- B2PSb (R3m), +1.5% uniaxial strain along [0001]: r2SCAN energy relative to the unstrained structure 3.192 meV atom⁻¹, stress along the uniaxial loading direction (positive for tension) 4.626 GPa
- ferroelectric lithium tantalate (R3c), -3% uniaxial strain along [0001]: PET-OMat-S (machine-learned potential) energy relative to the unstrained structure 6.382 meV atom⁻¹, stress along the uniaxial loading direction (positive for tension) -6.278 GPa